First-principles data

According to r2SCAN, the Ca-Au-Zn compound Ca<sub>2</sub>AuZn (#38) has a plasma frequency of 4.52 eV, a square root of the mean-square Fermi velocity of 5.63 ×10⁵ m/s, a ρ<sub>0λ</sub> product of 15.1 ×10⁻¹⁶ Ω m², a plasma frequency along the direction where it is lowest of 3.55 eV, a ħω_p (max) of 5.49 eV and a product of resistivity and electron mean free path along the most favourable axis of 11.0 ×10⁻¹⁶ Ω m². According to r2SCAN, nickel aluminum carbide (Ni<sub>12</sub>Al<sub>4</sub>C) (#123) has a plasma frequency of 2.42 eV, a square root of the mean-square Fermi velocity of 1.99 ×10⁵ m/s, a ρ<sub>0λ</sub> product of 19.9 ×10⁻¹⁶ Ω m², a plasma frequency along the direction where it is lowest of 1.48 eV, a ħω_p (max) of 2.77 eV and a product of resistivity and electron mean free path along the most favourable axis of 15.1 ×10⁻¹⁶ Ω m². At the r2SCAN level, the Ca-La-Au compound Ca<sub>3</sub>La<sub>2</sub>Au<sub>2</sub> (#12) shows a plasma frequency of 1.80 eV, a square root of the mean-square Fermi velocity of 2.38 ×10⁵ m/s, a ρ<sub>0λ</sub> product of 40.0 ×10⁻¹⁶ Ω m², a plasma frequency along the direction where it is lowest of 1.48 eV, a ħω_p (max) of 2.27 eV and a product of resistivity and electron mean free path along the most favourable axis of 26.8 ×10⁻¹⁶ Ω m². At the r2SCAN level, the La-Sc-Mg compound La<sub>4</sub>ScMg (#123) shows a plasma frequency of 3.26 eV, a square root of the mean-square Fermi velocity of 3.94 ×10⁵ m/s, a ρ<sub>0λ</sub> product of 19.0 ×10⁻¹⁶ Ω m², a plasma frequency along the direction where it is lowest of 2.42 eV, a ħω_p (max) of 3.60 eV and a product of resistivity and electron mean free path along the most favourable axis of 15.7 ×10⁻¹⁶ Ω m². According to r2SCAN+rVV10, Ba4Se (Pm-3m) has a plasma frequency of 1.86 eV, a square root of the mean-square Fermi velocity of 2.60 ×10⁵ m/s and a ρ<sub>0λ</sub> product of 38.0 ×10⁻¹⁶ Ω m². At the r2SCAN level, the Co-Pt compound Co<sub>3</sub>Pt<sub>7</sub> (#12) shows a plasma frequency of 4.50 eV, a square root of the mean-square Fermi velocity of 3.58 ×10⁵ m/s, a plasma frequency along the direction where it is lowest of 3.74 eV and a ħω_p (max) of 5.06 eV. At the r2SCAN level, Sc2Ni2Pt (P4/mbm) shows a plasma frequency of 3.92 eV, a square root of the mean-square Fermi velocity of 3.91 ×10⁵ m/s, a ρ<sub>0λ</sub> product of 13.3 ×10⁻¹⁶ Ω m², a plasma frequency along the direction where it is lowest of 3.86 eV, a ħω_p (max) of 4.05 eV and a product of resistivity and electron mean free path along the most favourable axis of 13.0 ×10⁻¹⁶ Ω m². At the r2SCAN level, Pd<sub>3</sub>NiTi<sub>2</sub>HfAs<sub>4</sub> (#6) shows a plasma frequency of 0.96 eV, a square root of the mean-square Fermi velocity of 2.19 ×10⁵ m/s, a ρ<sub>0λ</sub> product of 127 ×10⁻¹⁶ Ω m², a plasma frequency along the direction where it is lowest of 0.73 eV, a ħω_p (max) of 1.12 eV and a product of resistivity and electron mean free path along the most favourable axis of 93.2 ×10⁻¹⁶ Ω m².